{"compound": "K2CoPd2O6", "space_group": "C2/m", "method": "r²SCAN+U", "a-axis hole mass m_h,a [m₀]": 8.3, "hole effective mass along the b axis [m₀]": 21, "hole effective mass perpendicular to the ab plane [m₀]": 24}
{"compound": "HfZr4C5 (hafnium zirconium carbide)", "space_group": "I4/mmm", "system": "Ni_i", "method": "PBEsol", "binding energy of a single interstitial Ni atom [eV]": -4.33, "relaxation volume of one Ni interstitial [Å3]": 15.0, "net cell magnetic moment change ΔM for one added Ni atom [μ_B]": 0.00}
{"compound": "Sc3Cu2", "space_group": "P4/mmm", "method": "r2SCAN", "DOS(E_F) [per eV per atom]": 0.69}
{"compound": "PbHfS3 (lead hafnium sulfide)", "space_group": "R3c", "system": "-1.6% biaxial strain parallel to (0001)", "expt.": "unstrained PbHfS3 (orthorhombic, Pnma): density = 6.84 g/cm³ (X-ray density)", "method": "HSE06", "length of lattice vector a [angstrom]": 6.808, "c [angstrom]": 17.52, "ρ [g/cm^3]": 6.825, "mean nearest-neighbor separation [angstrom]": 2.565, "shortest center-to-vertex distance in the Pb coordination polyhedron [angstrom]": 2.928, "longest Pb bond length in the first coordination shell [angstrom]": 2.942}
{"compound": "Ta-V-Fe compound TaVFe2", "space_group": "P4/mmm", "method": "r2SCAN", "net magnetic moment μ [Bohr magnetons per atom]": 0.53}
{"compound": "Ce6RuBr10 (cerium ruthenium bromide)", "space_group": "P-1", "method": "r²SCAN+U", "remark": "One compound that might be among its lowest competing phases, Ce3RuBr3 (structure by analogy, space group P2_1/m, with 14 atoms in its primitive cell), went uncalculated, so the energy above the hull may be too low", "ΔE_hull [meV/atom]": 0.0}
{"compound": "Ni3IrN (nickel iridium nitride)", "space_group": "Pm-3m", "system": "(111)-oriented surface", "method": "r2SCAN", "γ_surf [J/m^2]": 1.97}
{"compound": "Mg-Al-Bi compound Mg6AlBi", "space_group": "Amm2", "method": "r2SCAN", "ΔE_f [eV/atom]": 0.01}
{"compound": "CsLa2CuSe4", "space_group": "Cmcm", "system": "at 300 K", "method": "r²SCAN+rVV10", "cutoff frequency for 50% of the phonon heat transport in 100 nm grains [cm-1]": 41, "cutoff frequency for 90% of the phonon heat transport in 100 nm grains [cm-1]": 100}
{"compound": "KCu2H3Se2O10", "space_group": "C2/m", "method": "r2SCAN", "elastic tensor component C11 [GPa]": 128, "elastic tensor component C12 [GPa]": 36.7, "elastic tensor component C13 [GPa]": 35.8, "elastic tensor component C22 [GPa]": 79.6, "elastic tensor component C23 [GPa]": 34.5, "elastic tensor component C33 [GPa]": 71.6}
{"compound": "RbTl2CuO2", "space_group": "Pnnm", "method": "r²SCAN+rVV10", "electron DOS effective mass [m₀]": 0.52, "conduction band effective density of states N_c at 300 K [per cm³]": 9.4e+18, "energy separation between the two lowest conduction bands [eV]": 0.57, "valence-band hole effective mass [m₀]": 3.6, "density of states effective mass of holes [m₀]": 5.7, "valence-band effective DOS at 300 K [per cm³]": 3.4e+20}
{"compound": "TaNb2Sb3 (tantalum niobium antimonide)", "space_group": "Imm2", "method": "PBEsol", "remark": "without LO-TO splitting", "highest Γ-point phonon frequency [cm-1]": 244}
{"compound": "Ti-V-Au compound Ti5VAu2", "space_group": "P-4m2", "method": "r2SCAN", "electrical resistivity at 300 K [uOhm cm]": 38.1}
{"compound": "ScTi2Ni4Ge4 (scandium titanium nickel germanide)", "space_group": "Immm", "method": "r2SCAN", "nearest-neighbour Ni–Ge distance [angstrom]": 2.33, "nearest-neighbour Ti–Ge distance [angstrom]": 2.71, "nearest-neighbour Sc–Ge distance [angstrom]": 2.75}
{"compound": "Ti3Te4 (titanium telluride)", "space_group": "P63/m", "method": "r²SCAN+rVV10", "DOS(E_F) [per eV per atom]": 0.42}
{"compound": "Rb3Ta2AsS11", "space_group": "Cc", "method": "r²SCAN+rVV10", "G [GPa]": 11.6, "elastic modulus [GPa]": 29.3, "Poisson ratio (ν)": 0.26, "ρ [g/cm^3]": 3.96, "bulk modulus (K) [GPa]": 19.4, "universal elastic anisotropy index": 0.50}
{"compound": "rocksalt niobium carbide", "expt.": "zone-centre TO phonon = 17 THz (zone-centre optical mode, TO and LO not distinguished)", "method": "r²SCAN+D3", "zone-centre transverse optical phonon frequency [cm-1]": 522}
{"compound": "Zr-Ir compound ZrIr", "space_group": "Cmcm", "system": "193Ir Mössbauer spectroscopy", "method": "r2SCAN", "iridium isomer shift referenced to metallic iridium [mm/s]": 1.65}
{"compound": "Pb2SeS", "space_group": "C2/m", "method": "r2SCAN", "volume per atom [Å^3/atom]": 28.0}
{"compound": "Ag3CuF6 (silver copper fluoride)", "space_group": "R-3", "method": "r2SCAN", "splitting between the top valence band and the next same-spin band [eV]": 0.00}
{"compound": "cobaltite (cobalt sulfarsenide)", "system": "300 K", "method": "r2SCAN", "frequency at which the normalised accumulated lattice thermal conductivity reaches 50% [cm-1]": 106, "frequency at which the normalised accumulated lattice thermal conductivity reaches 90% [cm-1]": 209}
{"compound": "Ba2CuIr3O12 (barium copper iridium oxide)", "space_group": "P-1", "system": "193Ir Mössbauer spectroscopy", "method": "r2SCAN", "site-averaged isomer shift δ_IS (rel. to Ir metal) [mm/s]": 0.58}
{"compound": "C7H9LiO9S", "space_group": "P-1", "method": "r²SCAN+rVV10", "nearest-neighbour H–O distance [angstrom]": 0.97, "nearest-neighbour H–C distance [angstrom]": 1.08, "nearest-neighbour C–O distance [angstrom]": 1.24, "C–C nearest-neighbor distance [angstrom]": 1.38, "nearest-neighbour O–S distance [angstrom]": 1.46, "nearest-neighbour Li–O distance [angstrom]": 1.98}
{"compound": "1:2 ordered perovskite Sr3NiTa2O9", "method": "r²SCAN+U", "electron effective mass in the ab plane [m₀]": 0.87, "electron mass parallel to the c-axis [m₀]": 1.7}